First-principles data

- TbErNCl3 (C2/m): r2SCAN+rVV10 volume of the unit cell (24 atoms) 526.3 Å³
- Sc-Ta-Ru compound ScTa₂Ru₃ (P4/mmm, #123): HSE06 unit cell volume 94.71 Å³, number of atoms in the cell 6
- tantalum ruthenium vanadium nitride TaRuVN₃ (P3, #143): PET-OMat-S (machine-learned potential) cell volume V 126.7 Å³, number of formula units Z 2, volume per atom 10.56 Å³
- MgCr(CO₃)₂ (I4/mcm, #140): r2SCAN+U+rVV10 unit cell volume 436.0 Å³, number of atoms in the cell 40, volume per atom 10.90 Å³
- mercuric iodide (HgI₂) (P3̄m1, #164): r2SCAN+rVV10 unit-cell volume 108.5 Å³, number of atoms in the cell 3
- lanthanum cobalt silicide LaCoSi₃ (Fmm2, #42): r2SCAN unit cell volume (Z = 4) 334.8 Å³
- Mn2Fe2Co3Ni (P4/mmm): r2SCAN volume of the conventional unit cell (8 atoms) 94.08 Å³
- CdCl2-type cobalt(II) chloride (R3̄m, #166): rev-vdW-DF2 unit cell volume (hexagonal axes, 9 atoms) 179.5 Å³